{"compound": "Ir2PtCu", "space_group": "P4/mmm", "method": "HSE06", "cell volume V [Å³]": 55.15, "number of formula units Z": 1}
{"compound": "Rh5Ag", "space_group": "Cmmm", "method": "LDA", "unit cell volume [Å³]": 165.6, "number of formula units Z": 2}
{"compound": "MgZn4O5", "space_group": "I-4m2", "method": "SevenNet-0 (machine-learned potential)", "unit cell volume [Å³]": 247.9, "number of formula units Z": 2}
{"compound": "CuZn2GaS4", "space_group": "I-42m", "method": "r2SCAN", "cell volume (16 atoms) [Å³]": 305.1}
{"compound": "Ba2PdO3", "space_group": "Immm", "method": "r2SCAN", "volume of the unit cell [Å³]": 210.1, "number of formula units Z": 2, "volume per atom [Å³]": 17.50}
{"compound": "LiZnIn", "space_group": "C2/m", "method": "PET-OMAD-S (machine-learned potential)", "unit cell volume [Å³]": 217.2, "number of formula units Z": 4}
{"compound": "Ir5RhAl6", "space_group": "Cmmm", "method": "r2SCAN+SOC", "unit cell volume (24 atoms) [Å³]": 320.9}
{"compound": "potassium metatitanate", "space_group": "Cmcm", "method": "r2SCAN+rVV10", "unit-cell volume [Å³]": 373.0, "number of atoms in the cell": 24}
{"compound": "titanium carbide", "space_group": "P3m1", "method": "GFN1-xTB (tight binding)", "unit cell volume (Z = 5) [Å³]": 107.3}
{"compound": "InGa3Se4", "space_group": "P3m1", "method": "PBE+D3(BJ)", "volume of the unit cell [Å³]": 204.8, "number of formula units Z": 1, "volume per atom [Å³]": 25.59}
{"compound": "MgCd7Zn8Se8S8", "space_group": "P1", "method": "r2SCAN", "unit cell volume [Å³]": 760.3, "number of atoms in the cell": 32}
{"compound": "murdochite-type Ni6MnO8", "space_group": "Fm-3m", "method": "r2SCAN+U+rVV10", "unit-cell volume [Å³]": 573.0, "number of formula units Z": 4, "volume per atom [Å³]": 9.550}
{"compound": "KAuS3", "space_group": "C2/c", "method": "r2SCAN", "cell volume V [Å³]": 544.3, "number of formula units Z": 4}
{"compound": "La3BSb", "space_group": "Pm-3m", "method": "r2SCAN", "unit-cell volume [Å³]": 148.9, "number of atoms in the cell": 5}
{"compound": "Rb2Se5", "space_group": "P212121", "method": "r2SCAN+rVV10", "volume of the conventional unit cell (28 atoms) [Å³]": 876.1, "volume per atom [Å³]": 31.29}
{"compound": "Li3In2", "space_group": "R-3m", "method": "r2SCAN", "cell volume (hexagonal axes, 15 atoms) [Å³]": 283.9, "volume per atom [Å³]": 18.93}
{"compound": "Pd2AgAuZn", "space_group": "Cmcm", "method": "HSE06", "conventional cell volume (Z = 4) [Å³]": 313.6}
{"compound": "Pt4Cu5Al", "space_group": "P-1", "method": "r2SCAN", "volume of the conventional unit cell [Å³]": 132.3, "number of formula units Z": 1, "volume per atom [Å³]": 13.23}
{"compound": "HfSnO4", "space_group": "Pnc2", "method": "PBE", "volume of the conventional unit cell [Å³]": 149.1, "number of formula units Z": 2}
{"compound": "zincblende SnGe", "method": "rSCAN", "volume of the unit cell (8 atoms) [Å³]": 231.0}
{"compound": "BaAu2PbTe4", "space_group": "I222", "method": "r2SCAN", "cell volume (Z = 2) [Å³]": 573.9}
{"compound": "Li4Au2InSn", "space_group": "R3m", "method": "MACE-MPA-0 (machine-learned potential)", "unit cell volume (hexagonal axes, Z = 3) [Å³]": 418.3}
{"compound": "KLuYSbO6", "space_group": "C2", "method": "r2SCAN", "cell volume [Å³]": 1910, "number of atoms in the cell": 120}
{"compound": "Th5Be4Ga2Si5", "space_group": "P-6m2", "method": "r2SCAN", "unit cell volume [Å³]": 636.8, "number of formula units Z": 2}
{"compound": "LiNaS", "space_group": "F-43m", "method": "SevenNet-0 (machine-learned potential)", "cell volume [Å³]": 242.2, "number of formula units Z": 4, "volume per atom [Å³]": 20.19}
{"compound": "PdPb", "space_group": "Pm-3m", "method": "r2SCAN", "unit cell volume (2 atoms) [Å³]": 41.14}
{"compound": "Na2Ag(CO3)2", "space_group": "P21/c", "method": "r2SCAN", "cell volume V [Å³]": 276.3, "number of atoms in the cell": 22, "volume per atom [Å³]": 12.56}
{"compound": "AgBiOS", "space_group": "Pmn21", "method": "HSE06", "unit cell volume (Z = 2) [Å³]": 145.9}
{"compound": "YSn3", "space_group": "I4/mmm", "method": "HISS", "volume of the conventional unit cell (Z = 8) [Å³]": 840.2, "volume per atom [Å³]": 26.26}
{"compound": "LuNbSe4", "space_group": "C2/c", "method": "r2SCAN", "unit cell volume [Å³]": 581.3, "number of atoms in the cell": 24, "volume per atom [Å³]": 24.22}
{"compound": "Co4GaSe8", "space_group": "F-43m", "method": "r2SCAN", "unit cell volume (Z = 4) [Å³]": 1015}
{"compound": "Pd4AuIn", "space_group": "C2/m", "method": "PET-MAD-S 1.6 (machine-learned potential)", "unit cell volume [Å³]": 193.1, "number of atoms in the cell": 12}